Computed values

With r²SCAN, we obtain for Al4As5In2Sb (P3m1, No. 156) (4 GPa) an average volume per atom of 24.4 A^3/atom. Calculations on MoSi2-type AlAu2 with r²SCAN yield a principal component of the electric field gradient at the aluminum site of -0.13 ×10²¹ V/m², an Al quadrupolar asymmetry parameter ηQ of 0.00, an absolute value of the nuclear quadrupole coupling constant of aluminum of 0.465 MHz and a frequency of the uppermost Al NQR line of 0.140 MHz. With LDA, we obtain for B4TiY (P6/mmm, No. 191) an average volume per atom of 9.7 A^3/atom. With r²SCAN, we obtain for AlFeMnV (F-43m, No. 216) a C11 of 141 GPa, a C12 of 102 GPa and a C44 of 109 GPa. Calculations on B6MnO18Sr6Y (P-1, No. 2) with r2SCAN+U yield an rms displacement of Sr along the a axis at 298 K of 0.085 Å, a root-mean-square displacement of strontium atoms along b at 298 K of 0.085 Å, an rms thermal displacement of Sr atoms parallel to c at 298 K of 0.087 Å, an rms displacement of Y along the a axis at 298 K of 0.076 Å, a root-mean-square displacement of yttrium atoms along b at 298 K of 0.074 Å and an rms thermal displacement of Y atoms parallel to c at 298 K of 0.074 Å. Calculations on CoCd4Po5 (I-4) with HSE yield a calculated band gap of 0.73 eV. Calculations on RuMo2Se4 (P-1) with r²SCAN yield a calculated band gap of 0.71 eV. Measurements on RuMo2Se4 (Chevrel phase, R-3) find a band gap of 1.3 eV. With rev-vdW-DF2, we obtain for HfNAt (Pmmn) a ΔHf of -1.53 eV atom⁻¹. With r²SCAN, we obtain for In3Pd12W (P4/mmm, No. 123) a principal component of the electric field gradient at the tungsten site of 3.70 ×10²¹ V/m² and a W quadrupolar asymmetry parameter ηQ of 0.00. Calculations on ordered Zr0.5Ti0.5Cl2Br2 (P2, No. 3) (superlattice period 1 + 1) with PET-MAD-S 1.6+D3(BJ) (machine-learned potential) yield an average volume per atom of 28.7 A^3/atom. With r²SCAN, we obtain for BaH4Zn (I4_1/amd, No. 141) an energy above the convex hull of 38 meV/atom, a cohesive energy of 2.56 eV atom⁻¹ and a mass per unit volume of 4.10 g/cm³. Calculations on a two-dimensional crystal of ordered Hf0.5Ti0.5Se1.25Te0.75 (Pm, No. 6) (thickness of 3 layers) with r²SCAN yield a D(E) averaged from about 0.2 eV below to about 0.2 eV above EF of 0.255 states/eV per atom.